Simulation summary

compound & space group & theory & resistivity at 300 K with current parallel to a [μΩ-cm] & b-axis resistivity at 300 K [μΩ-cm] & electrical resistivity along the c axis at 300 K [μΩ-cm] \\
\hline
TmNiGa & Pnma & r²SCAN & 38 & 32 & 66 \\